DFT results

At the HSE06 with spin–orbit coupling level, gallium arsenide/AlAs1−xSbx (x = 0.1875), coherently strained to (001)-oriented AlP0.5625Sb0.4375 shows a valence band discontinuity ΔEv (positive if higher in GaAs) of 0.370 eV, a calculated band gap Eg of GaAs of 1.000 eV and a calculated band gap Eg of AlAs0.8125Sb0.1875 of 1.636 eV.

According to DFT (r2SCAN), SrPtZn2 intermetallic (space group R-3m, rhombohedral) has an average Bader charge of Sr of 1.41 e, an average Bader charge of Pt of -1.47 e and an average Bader charge of Zn of 0.03 e.

According to r2SCAN+rVV10, Ba3LaYS6 (barium lanthanum yttrium sulfide) (space group R-3c, rhombohedral) has a √⟨u²⟩ per Cartesian component for Ba at 0 K of 0.040 Å, a √⟨u²⟩ per Cartesian component for La at 0 K of 0.036 Å, a √⟨u²⟩ per Cartesian component for Y at 0 K of 0.038 Å and a √⟨u²⟩ per Cartesian component for S at 0 K of 0.055 Å.

According to r2SCAN+rVV10, C12H2F8N2S4 (space group P2_1/c, monoclinic) has a calculated energy band gap of 2.89 eV.

According to r2SCAN shifted to the HSE06 gap with spin–orbit coupling, Cs2CaI3Br (space group Immm, orthorhombic) has a long-wavelength limit of the optical refractive index n∞ of 1.77, a high-frequency dielectric constant ε∞ of 3.12, a refractive index at 589 nm of 1.81, a double refraction at long wavelengths of 0.026, a 589 nm birefringence of 0.030 and a Vd of 27.

At the DFT (r2SCAN) level, TiMnCo2Rh2Al2 (space group P-4m2, tetragonal) shows an ε1 at 633 nm of 14 and an imaginary permittivity ε″ at 633 nm of 25.

At the RPBE level, the (110) surface of B2 YIr (space group Pm-3m) (slab: large) shows an adsorption energy of NH3 calculated with the RPBE functional of -0.60 eV.

According to DFT (r2SCAN), Ba4InBi intermetallic (space group C2/c, monoclinic) has an average Bader volume of Ba of 42.2 Å^3, an average Bader volume of In of 57.2 Å^3 and an average Bader volume of Bi of 68.2 Å^3.

At the DFT (r2SCAN) level, HfTaPt4 (space group C2/m) shows a plasma frequency ωp of 4.71 eV, a square root of the mean-square Fermi velocity of 7.34 ×10⁵ m/s, a resistivity–mean free path product (ρλ) of 16.9 ×10⁻¹⁶ Ω m², a minimum unscreened plasma frequency of 3.92 eV, a largest intraband plasma frequency of 5.07 eV and a ρλ product along the best axis of 14.3 ×10⁻¹⁶ Ω m².

At the r2SCAN+rVV10 with HSE06 band edges level, H vacancy in C6H4CsNO3 (space group P21/c) (site 4e at 0.43 0.12 0.7, in equilibrium with the phases into which the crystal would decompose) shows a formation energy at the VBM for charge state +1 of 1.38 eV, a formation energy at the VBM for charge state 0 of 2.35 eV and a formation energy at the VBM for charge state -1 of 5.24 eV.

According to r2SCAN with HSE06 band edges, a sulfur-on-oxygen substitution in rhombohedral In2O3 (at the defect's most favorable μ limit) (remark: further charges may be stable) has an energy of defect formation with the Fermi level at the gap centre of 1.69 eV.

At the r2SCAN+rVV10 level, amorphous Sb26Se74 shows a specific mass of 4.96 g cm⁻³.